First-principles data

r2SCAN+rVV10 predicts that C4H8AgNO4S2 [P2_1/c, monoclinic] has a density of states effective mass for electrons of 11 m_e, an electron effective density of states (Nc) at 300 K of 9e+20 per cm³, an energy distance from the lowest conduction band to the next of 0.00 eV, a hole mass of 4.2 m_e, a density of states effective mass of holes of 4.8 m_e and a N_v at 300 K of 2.7e+20 per cm³. r2SCAN+rVV10 predicts that Cl5 Cs1 Cu1 La1 [C2/c, monoclinic] has a density of states effective mass for electrons of 41 m_e, an electron effective density of states (Nc) at 300 K of 6.7e+21 per cm³, an energy distance from the lowest conduction band to the next of 0.00 eV, a hole mass of 18 m_e, a density of states effective mass of holes of 19 m_e and a N_v at 300 K of 2.1e+21 per cm³. r2SCAN+rVV10 gives Cl3 Ga1 Sn1 [R-3, rhombohedral] a density of states effective mass for electrons of 3.0 m_e, an electron effective density of states (Nc) at 300 K of 1.3e+20 per cm³, an energy distance from the lowest conduction band to the next of 0.17 eV, a hole mass of 4.6 m_e, a density of states effective mass of holes of 3.9 m_e and a N_v at 300 K of 2e+20 per cm³. DFT-r2SCAN predicts that Ba3Bi2O6 [P-1] has a density of states effective mass for electrons of 5.1 m_e, an electron effective density of states (Nc) at 300 K of 2.9e+20 per cm³, an energy distance from the lowest conduction band to the next of 0.04 eV, a hole mass of 5.5 m_e, a density of states effective mass of holes of 5.5 m_e and a N_v at 300 K of 3.3e+20 per cm³. DFT-r2SCAN gives As1 H1 Na2 O4 [P2_1, monoclinic] a density of states effective mass for electrons of 0.49 m_e, an electron effective density of states (Nc) at 300 K of 8.6e+18 per cm³, an energy distance from the lowest conduction band to the next of 2.21 eV, a hole mass of 8.1 m_e, a density of states effective mass of holes of 7.2 m_e and a N_v at 300 K of 4.9e+20 per cm³. r2SCAN+U+rVV10 predicts that C12H22Cl2CoN2O12 [P-1, triclinic] has a density of states effective mass for electrons of 14 m_e, an electron effective density of states (Nc) at 300 K of 1.3e+21 per cm³, a spacing of the two lowest conduction bands in the spin channel of the CBM of 0.00 eV, an energy separation to the opposite-spin conduction band minimum of 0.00 eV, a hole mass of 50 m_e and a density of states effective mass of holes of 11 m_e. DFT-r2SCAN gives B7 Li3 O12 [P-1, triclinic] a density of states effective mass for electrons of 0.74 m_e, an electron effective density of states (Nc) at 300 K of 1.6e+19 per cm³, an energy distance from the lowest conduction band to the next of 1.03 eV, a hole mass of 7.5 m_e, a density of states effective mass of holes of 8.1 m_e and a N_v at 300 K of 5.7e+20 per cm³. r2SCAN+rVV10 gives SrIn2USe4 [P2/m] a density of states effective mass for electrons of 2.4 m_e, an electron effective density of states (Nc) at 300 K of 9e+19 per cm³, a spacing of the two lowest conduction bands in the spin channel of the CBM of 0.18 eV, a hole mass of 0.87 m_e, a density of states effective mass of holes of 0.94 m_e and a N_v at 300 K of 2.3e+19 per cm³.